Computed values

BaBiO2(NO3) in #8
functional: r2SCANh, of the electrons alone, at long wavelengths
linear birefringence: 0.102
refractive index: 1.807

CaAlO(BO3) in #15
functional: r2SCAN, of the electrons alone, at long wavelengths
linear birefringence: 0.050
refractive index: 1.596

ScAl3N4 in Amm2
functional: r2SCAN, of the electrons alone, at long wavelengths
linear birefringence: 0.024
refractive index: 2.218

Li2CdGeS4 in Pmn21
functional: r2SCANh, of the electrons alone, at long wavelengths
linear birefringence: 0.110
refractive index: 2.096

CuCd2GaTe4 in #121
functional: HSE06+D3, of the electrons alone, at long wavelengths
linear birefringence: 0.003
refractive index: 2.845

PbPr2Se4 in I-42d
functional: r2SCAN, of the electrons alone, at long wavelengths
linear birefringence: 0.069
refractive index: 3.196

BaZnF4 in Cmc21
functional: r2SCAN, of the electrons alone, at long wavelengths
linear birefringence: 0.030
refractive index: 1.560
experiment: refractive index = 1.5214 (at 589 nm, greatest principal value)

Bi2Ti3O9 in #15
functional: r2SCANh, of the electrons alone, at long wavelengths
linear birefringence: 0.119
refractive index: 2.469